## monoclinic Y6PTe3S2 (C2/m, #12)
r2SCAN+rVV10 results
interband ε2 (0.5 eV): 46
interband ε2 (0.75 eV): 43
interband ε2 (1 eV): 12
interband ε2 (1.25 eV): 5.6
interband ε2 (1.5 eV): 5.4
interband ε2 (2 eV): 13